Simulation summary

Compound & Symmetry & Functional & Remark & Result \\
\hline
Ca43Sc6Al17 & P1 & DFT-r2SCAN & - & volume of the conventional unit cell (Z = 1) 2057 Å³ \\
In₃AsSb₂ & P3m1 & PET-OMAD-S (machine-learned potential) & - & volume of the conventional unit cell (12 atoms) 389.2 Å³; volume per atom 32.43 Å³ \\
SrMg₂Sn₂ & I4/mmm & DFT-r2SCAN & - & volume of the conventional unit cell 289.4 Å³; number of atoms in the cell 10 \\
Mg₂Al₂Te₂S₃ & Imm2 & r2SCAN+rVV10 & - & volume of the conventional unit cell 467.6 Å³; number of formula units Z 2 \\
Cd₂Pb₃S₃Se₂ & Imm2 & DFT-HSE06 & - & volume of the conventional unit cell 658.4 Å³; number of atoms in the cell 20 \\
CoPt₂Pd₂ & I4/mmm & DFT-PBEsol & - & volume of the conventional unit cell (10 atoms) 139.8 Å³ \\
InB3PBi3 & Pmm2 & DFT-PBEsol & - & volume of the conventional unit cell (Z = 1) 165.9 Å³ \\
GeSi₄C & P3m1 & PET-OMat-S (machine-learned potential) & - & volume of the conventional unit cell 103.8 Å³; number of formula units Z 1 \\
zinc(II) sulfide & P4₂/mnm & DFT-r2SCAN & - & volume of the conventional unit cell 164.5 Å³; number of formula units Z 4 \\
LaYPt2 & Amm2 & BEEF-vdW & - & volume of the conventional unit cell 194.8 Å³; number of formula units Z 2 \\
Na₂PdH₄ & I4/mmm & DFT-r2SCAN & - & volume of the conventional unit cell 179.2 Å³; number of formula units Z 2; volume per atom 12.80 Å³ \\
TaNbTiVO₈ & Cm & DFT (LDA) & - & volume of the conventional unit cell (24 atoms) 295.8 Å³ \\
HgCu₅ & P-62m & DFT-r2SCAN & - & volume of the conventional unit cell (Z = 1) 78.14 Å³ \\
MgAg₂SnSe₄ & I-4 & DFT (LDA) & - & volume of the conventional unit cell 412.4 Å³; number of formula units Z 2 \\
SrCdF₄ & Cmc2₁ & WC & doubtful: it relaxed to a cell whose proportions differ from the given one's by over 8% & volume of the conventional unit cell 355.2 Å³; number of formula units Z 4 \\
KLaHf2O6 & Fm-3m & r2SCAN+D3(BJ) & - & volume of the conventional unit cell 551.1 Å³; number of formula units Z 4 \\
cubic PbZrO3 & Pm-3m & DFT-r2SCAN & - & volume of the conventional unit cell 72.04 Å³; number of atoms in the cell 5 \\
Ca₂CuPt₃ & R-3m & PET-OMat-S (machine-learned potential) & - & volume of the conventional unit cell (hexagonal axes, 18 atoms) 332.4 Å³ \\
LaMn₁₂ & I-4m2 & DFT-r2SCAN & - & volume of the conventional unit cell (Z = 2) 433.7 Å³ \\
wolframite-type nickel(II) molybdate & P2/c & r2SCAN+U & - & volume of the conventional unit cell (Z = 2) 127.6 Å³; volume per atom 10.63 Å³ \\
K₃WS₄ & I-43m & DFT-r2SCAN & - & volume of the conventional unit cell (Z = 2) 455.6 Å³ \\
YInN₂ & R-3m & PET-OMat-S (machine-learned potential) & - & volume of the conventional unit cell (hexagonal axes, 24 atoms) 333.0 Å³; volume per atom 13.87 Å³ \\
Ga₅AlPN₅ & Cm & DFT-PBE & - & volume of the conventional unit cell (24 atoms) 312.0 Å³ \\
ZrAgZn₂ & Fm-3m & DFT-HSE06 & - & volume of the conventional unit cell 270.3 Å³; number of formula units Z 4 \\